SrCa2Pd2Pt7 (R-3m, rhombohedral) was studied in DFT-r2SCAN, where its interband ε_2 at 0.5 eV equals 67, its interband ε_2 at 0.75 eV equals 44, its interband ε_2 at 1 eV equals 54, its interband ε_2 at 1.25 eV equals 35, its interband ε_2 at 1.5 eV equals 33 and its interband ε_2 at 2 eV equals 24.

Within DFT-r2SCAN, Sr3ErRhO6 (R-3c, rhombohedral) is found to have a 298 K rms displacement ⟨u_c²⟩^(1/2) of strontium atoms of 0.074 Å, a square root of the mean-square displacement (MSD) of Sr along an axis normal to c at 298 K of 0.074 Å, a 298 K rms displacement ⟨u_c²⟩^(1/2) of erbium atoms of 0.057 Å, a square root of the mean-square displacement (MSD) of Er along an axis normal to c at 298 K of 0.064 Å, a 298 K rms displacement ⟨u_c²⟩^(1/2) of rhodium atoms of 0.051 Å and a square root of the mean-square displacement (MSD) of Rh along an axis normal to c at 298 K of 0.057 Å.

Within r2SCAN+rVV10, Ba2Cd (I4/mmm) is found to have a shear modulus of 9.1 GPa, a modulus of elasticity of 22.8 GPa, a Poisson's ratio ν of 0.25, a ρ of 4.66 g/cm^3, a bulk modulus (K) of 15.2 GPa and a universal anisotropic index of 0.29.

Within r2SCAN + spin-orbit coupling, hole carriers in MgZnTeSe (R3m, rhombohedral) is found to have a S (900 K, doping 1e+18 cm⁻³) of 582 μV K⁻¹, a S (900 K, doping 1e+19 cm⁻³) of 385 μV K⁻¹, a S (900 K, doping 1e+20 cm⁻³) of 197 μV K⁻¹ and a S (900 K, doping 1e+21 cm⁻³) of 76 μV K⁻¹.

Within DFT-r2SCAN, Hf2PdPt3 (Pmc21, orthorhombic) is found to have an unscreened plasma energy of the conduction electrons of 2.01 eV, a lowest unscreened intraband plasma energy over electric-field directions of 1.92 eV, a ħω of the lowest plasmon of 13.24 eV, a solar absorptance at zero transmittance of 46 %, a T_lum (film thickness 10 nm) of 24 % and a hyperbolic bandwidth of 0.00 eV.

Within r2SCAN+rVV10, Ba5In2As6 (Pbam, orthorhombic) is found to have a number of electrons in occupied 5p states per Ba atom of 6.0, an occupied Ba 5p band centre relative to the VBM of -13.38 eV, a number of electrons in occupied 5s states per In atom of 1.1, an occupied In 5s band centre relative to the VBM of -5.94 eV, a number of electrons in occupied 5p states per In atom of 1.9 and a number of electrons in occupied 4s states per As atom of 1.7.

Within r2SCAN shifted to the HSE06 gap, Cu2ZrSe2S (C2/m, monoclinic) is found to have a refractive index extrapolated to infinite wavelength of 3.06, an ε_inf of 9.35, a 589 nm refractive index of 3.62, a long-wavelength refractive-index anisotropy of 0.149, a refractive-index anisotropy at 589 nm of 0.556 and a direct optical absorption onset E_onset at 1 μm⁻¹ of 1.49 eV.

Within DFT-HSE06, a neutral vacancy on the Sn sublattice (V_Sn) in a sheet of MgSnAt4 (periodic cell with 36 atoms) is found to have an ionization potential (IP) of 5.9 eV.